Calculated properties

r²SCAN predicts that Al12Ti in Im-3 has a reflectance (450 nm) of 75 %, a reflectance (550 nm) of 74 %, a reflectance (633 nm) of 74 % and a reflectance (650 nm) of 75 %.
r²SCAN gives CaAgAuSn in F-43m a volume of 21.4 Å³/atom.
MACE-MPA-0 (machine-learned potential) predicts that CaMgO10Ti4 in Amm2 has a lowest optical phonon at the zone centre (negative if imaginary) of 84.51 cm⁻¹.
r²SCAN predicts that AgF4Zn in P21/c has a mean electron effective mass of 12.00 m_e.
r²SCAN gives GeP4Si2 in P-42m an elastic constant (C11) of 127 GPa, an elastic constant (C12) of 52.4 GPa, an elastic constant (C13) of 42.8 GPa, an elastic constant (C33) of 127 GPa, an elastic constant (C44) of 65.7 GPa and an elastic constant (C66) of 76.3 GPa.
HSE06 with spin–orbit coupling gives Zn0.375Cd0.625Se/Cd0.6875Mg0.3125S0.3125Se0.6875 on GaSb(001) an electron barrier from the first layer into the second of 0.186 eV, a hole barrier from the first layer into the second of 0.362 eV, a calculated first layer's gap of 1.49 eV and a calculated second layer's gap of 2.03 eV.
r²SCAN predicts that Ca3Ga7Pd4 in C2/m has a mean Bader charge (Ca) of 1.39 e, a mean Bader charge (Pd) of -1.03 e and a mean Bader charge (Ga) of -0.01 e.
r²SCAN predicts that AgInMg2S4 in Cm (at a temperature of 300 K) has a median free path (heat carriers) of 7.2 nm, a median speed (heat carriers) of 1.9 km/s and a median lifetime (heat carriers) of 3.8 ps.
r²SCAN+rVV10 gives Ag3S2Se2Ta in Cmm2 a field gradient Vzz (S) of -3.40 ×10²¹ V/m², a field gradient's asymmetry (S) of 0.02, a quadrupole coupling size (S) of 5.71 MHz and a highest NQR line (S) of 2.85 MHz.
r²SCAN gives LaMnGa6 in P4/mmm an elastic constant (C11) of 119 GPa, an elastic constant (C12) of 35.0 GPa, an elastic constant (C13) of 64.2 GPa, an elastic constant (C33) of 109 GPa and an elastic constant (C66) of 37.1 GPa.
r²SCAN predicts that AgMg2N in Cmcm has an absorption of a small sphere in water (400 to 700 nm) of 36 μm²/μm³ and an absorption of a small sphere in water (700 to 1350 nm) of 4.7 μm²/μm³.
r²SCAN+rVV10 predicts that α-Pt2Si (100) on top of tetragonal AgIn5Se8 (001) has a shortest distance across of 2.68 Å and an interface dipole of 0.53 eV.
PBEsol+DMFT predicts that a (110)-oriented surface of NiPd2 in Immm (slab thickness = 10.8 Å) has a largest lasting moment of a d shell in the paramagnet of 0.904 μB and a largest instantaneous moment of a d shell of 1.055 μB.
r²SCAN gives Ag2Ca3Zn4 in C2/m an interband ε2 (3 eV) of 3.5 and an interband ε2 (5 eV) of 4.4.
r²SCAN0 predicts that Al2BiLuO6 in P4/mmm has a calculated smallest direct gap of 5.697 eV.
r²SCAN gives LiSr2ReO6 in I4/m a vibrational free energy (50 K) of 61 meV/atom, a vibrational free energy (100 K) of 59 meV/atom, a vibrational free energy (200 K) of 47 meV/atom, a vibrational free energy (298 K) of 27 meV/atom, a vibrational free energy (600 K) of -71 meV/atom and a vibrational free energy (1000 K) of -256 meV/atom.
r²SCAN+rVV10 predicts that C4H6CuO6 in P21/c has an electron mass (along b) of 12 m_e, an electron mass (at 16° from the normal to the bc plane) of 19 m_e and an electron mass (at 16° from c) of 42 m_e.
r²SCAN with HSE06 band edges gives N on Te's site in Cu2HfTe2Se in C2/m (site 4i at 0.42 0 0.63) a transition level above valence band (0/-1) of 0.02 eV and a transition level below conduction band (0/-1) of 0.86 eV.
r²SCAN predicts that BaGaGe in P63/mmc has an elastic constant (C11) of 99.6 GPa, an elastic constant (C12) of 18.9 GPa, an elastic constant (C13) of 24.6 GPa, an elastic constant (C33) of 77.7 GPa and an elastic constant (C44) of 38.9 GPa.
TPSS gives A15 PtTa3 a density of states within about 0.4 eV of the Fermi level of 1.006 states/eV per atom.
r²SCAN predicts that OSc2Se2 in Ibam has a mean electron effective mass of 0.53 m_e.
GGA-PBEsol predicts that marcasite-type iron diselenide in Pnnm has a bulk modulus of 139 GPa. As measured, it has a bulk modulus of 121.6 GPa (marcasite type (ferroselite), single crystal, 298 K, second-order Birch-Murnaghan fit to 46 GPa, X-ray diffraction under pressure).
r²SCAN+U shifted to the HSE06 gap gives BaFe2O5Sm in P4/mmm (remark: 4f levels left out) a calculated onset above band gap of 0.08 eV.
HSE06 with spin–orbit coupling gives In0.875Ga0.125As0.75Sb0.25/Al0.625Ga0.375Sb on GaSb(001) an electron barrier from the first layer into the second of 1.300 eV, a hole barrier from the first layer into the second of -0.098 eV, a calculated first layer's gap of 0.100 eV and a calculated second layer's gap of 1.302 eV.
r²SCAN+rVV10 predicts that K3Ce2ScSe6 in C2/m has a formation energy of -1.96 eV/atom.
r²SCAN gives B2Mg5 in Cmmm a calculated band gap of 0.00 eV.
r²SCAN gives BaSr2 in Cmcm a log moment slope with log volume of -0.25 and a hydrostatic bulk modulus of 10.8 GPa.
HSE gives Hg2Ta2O7 in Imma a net magnetic moment of 0.00 μB/atom.
HSE gives In2LiPaS6 in R3 a calculated band gap of 2.64 eV.
HSE06 with spin–orbit coupling predicts that p-type transport in CsPbBr3 (cesium lead tribromide) in P4/mbm has a Seebeck coefficient at 900 K (doping 1e+18 per cm³) of 443 μV/K, a Seebeck coefficient at 900 K (doping 1e+19 per cm³) of 252 μV/K and a Seebeck coefficient at 900 K (doping 1e+20 per cm³) of 107 μV/K.
PET-OMat-S (machine-learned potential) predicts that Al2C2HfV3 in P3m1 has a formation energy of -0.53 eV/atom.
r²SCAN gives CoFeIrV in Pmmm (remark: metallic, and in good metals electrons carry most of the heat) a bulk over shear modulus of 1.89, a longitudinal sound speed of 5.45 km/s, a transverse sound speed of 3.03 km/s, a mean sound speed of 3.38 km/s, a Debye temperature of 434 K and a minimum lattice thermal conductivity of 1.2 W/(m K).